Simulation summary

Calculations on SrMg2P2 (P-3m1) with r²SCAN shifted to the HSE06 gap yield a calculated optical absorption onset relative to Eg of 0.87 eV, an E_onset (direct absorption, α = 10/μm) of 3.17 eV, an optical absorption coefficient for vertical transitions at a wavelength of 589 nm of 0.00 per μm and an ideal solar conversion efficiency of a 0.5 micron thick PV cell without phonon-assisted absorption of 3.1 %. Calculations on epsilon-Mn4N (at 6 GPa) with r2SCAN meta-GGA yield a net magnetic moment μ of 2.70 μ_B/atom. When Mn4N (Pm-3m) at ambient pressure is measured, the saturation moment per atom is 0.2 μB.